Computed values

## Sn$_{2}$Te$_{3}$ (space group No. 164)
Eliashberg theory (on r2SCAN's linear response, with PBEsol's spin-orbit correction) results
r2SCAN electronic specific heat coefficient γ, including any spin-orbit correction: 9.37 mJ/(mol K²)
anisotropic Eliashberg T$_{c}$ (r2SCAN, with any spin-orbit correction): 2.3 K
electron-phonon coupling parameter λ$_{el}$-ph: 0.72
superconducting critical temperature T$_{c}$ (isotropic Migdal–Eliashberg, r2SCAN, with any spin–orbit coupling correction): 2.2 K
relative width of the superconducting gap distribution on the Fermi surface in r2SCAN, with any spin-orbit coupling correction: 46 %
clean-limit λ$_{L}$ (r2SCAN, SOC-corrected where applicable): 74 nm

## In$_{0.1875}$Al$_{0.8125}$As$_{0.125}$P$_{0.875}$/AlP$_{0.6875}$Sb$_{0.3125}$ interface (substrate: GaAs(001))
HSE06 + SOC results
CBO (AlP$_{0.6875}$Sb$_{0.3125}$ relative to In$_{0.1875}$Al$_{0.8125}$As$_{0.125}$P$_{0.875}$): 0.063 eV
VBO (In$_{0.1875}$Al$_{0.8125}$As$_{0.125}$P$_{0.875}$ relative to AlP$_{0.6875}$Sb$_{0.3125}$): -0.650 eV
theoretical bandgap of In$_{0.1875}$Al$_{0.8125}$As$_{0.125}$P$_{0.875}$: 2.012 eV
theoretical bandgap of AlP$_{0.6875}$Sb$_{0.3125}$: 1.424 eV